Ga1 H1 Mg3 (Pm3̄m, cubic) by r2SCAN → net magnetic moment μ 0.0 μB per atom
Cl6 Sr1 Ti1 (P1̄, triclinic) by r2SCAN+rVV10 → net magnetic moment μ 0.0 μB per atom
Rh1 Sc2 (I4/mcm, tetragonal) by r2SCAN → net magnetic moment μ 0.0 μB per atom
Ni1 S1 Sn1 (P2₁3, cubic) by PBE → net magnetic moment μ 0.0 μB per atom
Ca1 N2 W1 (P6₃/mmc, hexagonal) by r2SCAN → net magnetic moment μ 0.0 μB per atom
Na₃YF₆ (trisodium yttrium hexafluoride) (Pna2₁, orthorhombic) by r2SCAN → net magnetic moment μ 0.0 μB per atom
Sb1 Se2 Te2 V1 (P2/m, monoclinic), +2% biaxial strain in the (100) plane, other dimensions held by PBEsol → net magnetic moment μ 0.0 μB per atom
In1 Sb1 Se6 Si2 (R3, rhombohedral) by rev-vdW-DF2 → net magnetic moment μ 0.0 μB per atom
Cd1 Fe1 O3 (Pnma, orthorhombic) by r2SCAN → net magnetic moment μ 0.0 μB per atom
Ca1 Si4 Y1 (P6/mmm, hexagonal) by r2SCAN → net magnetic moment μ 0.0 μB per atom
CaCl₂ (calcium dichloride) (I4₁/amd, tetragonal) by HSE06 → net magnetic moment μ 0.0 μB per atom
Co1 O7 V2 (R3̄, rhombohedral) by r2SCAN+U → net magnetic moment μ 0.0 μB per atom
Co2 F6 Rb1 (P2₁/m, monoclinic) by r2SCAN+U → net magnetic moment μ 0.1 μB per atom
LuO(NO3) (Aem2) by r2SCAN+D3 → net magnetic moment μ 0.0 μB per atom
Bi1 Th2 (I4/mmm, tetragonal) by r2SCAN → net magnetic moment μ 0.0 μB per atom
Ce1 H1 Se1 (P6₃/mmc, hexagonal) by PBE → net magnetic moment μ 0.3 μB per atom
RbYCl3 (P63/mmc) by r2SCAN+rVV10 → net magnetic moment μ 0.0 μB per atom
inverse spinel nickel(II) aluminate (Imma, orthorhombic) by PBE → net magnetic moment μ 0.0 μB per atom
Cs4 S10 Sc5 (C2/m, monoclinic) by r2SCAN → net magnetic moment μ 0.0 μB per atom
K2Cu3O6 (C2/m) by r2SCAN → net magnetic moment μ 0.1 μB per atom
Cu1 Ti1 Zr1 (I4mm, tetragonal) by r2SCAN+rVV10 → net magnetic moment μ 0.0 μB per atom
Li3 S4 Ta1 (P6₃mc, hexagonal) by r2SCAN → net magnetic moment μ 0.0 μB per atom
In3Te2Se2 (R-3m) by r2SCAN+rVV10 → net magnetic moment μ 0.0 μB per atom
Cd1 In2 Zr1 (P4/mmm, tetragonal) by PBEsol → net magnetic moment μ 0.0 μB per atom
sinhalite (MgAlBO₄) by r2SCAN+rVV10 → net magnetic moment μ 0.0 μB per atom
La2GeSiSe (R3m) by r2SCAN+rVV10 → net magnetic moment μ 0.0 μB per atom
R-phase bismuth iron oxide by PW91 (remark: not the ground state) → net magnetic moment μ 0.7 μB per atom; vs measured: BiFeO3 (perovskite): saturation moment per atom 0.01 μB (in a saturating field, 5 K, weak ferromagnetism of canted antiferromagnet, epitaxial film, SQUID magnetometry)
Mn1 Pd1 Te2 (P3̄m1, trigonal), -1.5% uniaxial strain along [0001] by PBEsol → net magnetic moment μ 0.9 μB per atom
Ni1 O6 W1 Zr1 (P312, trigonal) by r2SCAN+U → net magnetic moment μ 0.0 μB per atom
Se8 Zn1 (C2, monoclinic) by r2SCAN+rVV10 → net magnetic moment μ 0.0 μB per atom
Cr₂O₃ (chromium sesquioxide) (Immm, orthorhombic) by r2SCAN+U → net magnetic moment μ 0.0 μB per atom
Ac1 Br1 Te1 (Pmmn, orthorhombic) by r2SCAN → net magnetic moment μ 0.0 μB per atom